Simulation summary

Ba2O(OH)2 (C2/m, No. 12) / r2SCAN meta-GGA / total magnetic moment per formula unit: 0.00 μB
MnRuO3(SO4) (P-3, No. 147) / HSE06+D3 (remark: the magnetic order is undecided) / total magnetic moment: 1.0 μB/formula unit
SrGaP (Cmcm, No. 63) / r2SCAN meta-GGA / net moment: 0.00 μB/formula unit
A15 Ti3Ir / HSE06+D3 / net moment per formula unit: 1.30 μB
CaLaSn2 (Amm2, No. 38) / r2SCAN meta-GGA / total magnetization: 0.00 μB per formula unit
Ti2MoC2N (P-3m1, No. 164) / r2SCAN meta-GGA / magnetic moment per formula unit: 0.00 μB
LuAc2WO6 (P21/c, No. 14) / r²SCAN+U / net magnetic moment per f.u.: 0.00 Bohr magnetons
Nb3CrC4 (Pm-3m, No. 221) / HSE06 hybrid DFT (remark: another spin order may be lower) / total spin moment per formula unit: 2.34 μB
Ba2ZnOsO6 (Fm-3m) / r2SCAN meta-GGA / total magnetic moment: 2.0 μB per formula unit
Mn3Ir3Co3Pb2Si (Imm2, No. 44) / DFT (PBEsol) (remark: another spin order may be lower) / total magnetic moment per formula unit: 15.01 μB
GaGeF7 (C2221) / r²SCAN+rVV10 / total magnetic moment per formula unit: 0.00 μB
VTi2Se6 (R-3, No. 148) / HSE06+D3(BJ) (remark: another spin order may be lower) / net magnetic moment: 1.33 μB/formula unit
YbRu3B2 (P6/mmm) / r2SCAN meta-GGA / net magnetic moment per f.u.: 0.9 Bohr magnetons
Mn2PtNi9 (Cmmm, No. 65) / DFT (PBEsol) (remark: another spin order may be lower) / magnetic moment: 11.28 μB/formula unit
NpPd2Si2 (I4/mmm, No. 139) / HSE06 hybrid DFT (remark: not the ground state) / net magnetic moment: 4.3 μB/formula unit
C30H30Fe2N6O11 (C2, No. 5) / r²SCAN+rVV10 / total magnetic moment per formula unit: 0.00 μB
CuVOSe (Pmm2, No. 25) / RPBE (remark: another spin order may be lower) / total magnetic moment: 1.81 μB per formula unit
K3TiMn2As3S (Cm) / r²SCAN+rVV10 / net magnetic moment: 0.00 μB/formula unit
ScFeAl2O6 (P-3m1, No. 164) / DFT (PBE) (remark: not the ground state) / net magnetic moment: 5.00 μB/formula unit
CsBaTaO4 (Pnma, No. 62) / HSEsol / magnetic moment: 0.00 μB/formula unit
Na3CuO2 (Ibam, No. 72) / r2SCAN meta-GGA / magnetic moment per formula unit: 0.00 μB
GdTh2Sb3 (P63/mmc, No. 194) / r²SCAN+rVV10 (remark: the magnetic order is undecided) / net magnetic moment: 0.00 μB/formula unit
Sr2Hg2PbBi (P3m1, No. 156) / HSE06 hybrid DFT / total magnetic moment: 0.00 μB per formula unit
monoclinic chromium monosulfide / PBE0 (remark: in its own antiferromagnetic order) / total spin moment: 0.00 μB/formula unit
HfSnO4 (Cmmm) / r²SCANh / total magnetic moment per formula unit: 0.00 μB
NbCoB4 (Cmmm, No. 65) / DFT (PBEsol) / net moment: 0.00 μB/formula unit
CrMoPt2Ni12 (Cmmm, No. 65) / DFT (PBEsol) (remark: another spin order may be lower) / magnetic moment: 0.88 μB/formula unit
Cr4CN3 (Pm-3m, No. 221) / DFT (PBE) (remark: not the ground state) / total spin moment: 8.02 μB/formula unit
MgBe25Te26 (P3, No. 143) / r2SCAN meta-GGA / total spin moment: 0.00 μB/formula unit
Nd2Co2Ga (Immm, No. 71) / r2SCAN meta-GGA (remark: 4f moments left out) / total spin moment: 2.41 μB/formula unit
ScRhZnAl (F-43m) / r2SCAN meta-GGA / net magnetic moment per f.u.: 0.00 Bohr magnetons
Co7ZnO8 (Cm, No. 8) / r2SCAN meta-GGA (remark: another spin order may be lower) / magnetic moment: 3.01 μB per formula unit